1. TiCuGa [P-6m2, no. 187]: r2SCAN unscreened free-electron (Drude) plasma energy 3.60 eV, unscreened plasma energy (minimum over polarisation directions) 2.63 eV, lowest plasmon energy 15.17 eV, solar energy absorption of an opaque layer 47 %, fraction of daylight transmitted by a 10-nm-thick film 28 %, energy width ΔE of the hyperbolic window 0.00 eV